Computed values

## hexagonal Ca1 Cu3 Ga2 (space group P6/mmm)
r2SCAN results
mean Bader atomic volume of calcium: 13.6 Å^3
mean Bader atomic volume of copper: 16.4 Å^3
mean Bader atomic volume of gallium: 16.4 Å^3

## tetragonal N1 Nb1 Ti1 Zr2 (space group P4/mmm)
r2SCAN results
magnitude of CQ(Ti): 62.2 MHz
highest nuclear quadrupole resonance frequency of titanium: 13.3 MHz
electric field gradient Vzz at Nb: 3.07 ×10²¹ V/m²
niobium electric field gradient (EFG) asymmetry parameter: 0.00
magnitude of CQ(Nb): 23.7 MHz
highest nuclear quadrupole resonance frequency of niobium: 3.96 MHz